tetragonal indium bismuthide (InBi) (I4/mmm)
functional: r²SCAN+rVV10
volume of the conventional unit cell: 237.0 Å³
number of formula units Z: 4
volume per atom: 29.63 Å³

trigonal gallium tantalum carbide GaTaC2 (P3m1)
functional: revPBE
volume of the conventional unit cell: 170.6 Å³
number of formula units Z: 3
volume per atom: 14.21 Å³

cubic Cu-Fe-Al compound Cu2FeAl (Fm-3m)
functional: EAM (force field)
remark: not the ground state
volume of the conventional unit cell (16 atoms): 207.6 Å³

trigonal lead aluminum oxide Pb4Al2O7 (P-3m1)
functional: HSE06 hybrid DFT
volume of the conventional unit cell (13 atoms): 207.6 Å³
volume per atom: 15.97 Å³